First-principles data

MS-PBEl predicts that tetragonal RhMgN (P4/mmm) has a near-Fermi-level density of states (DOS, window half-width ≈ 0.4 eV) of 0.544 states/eV per atom.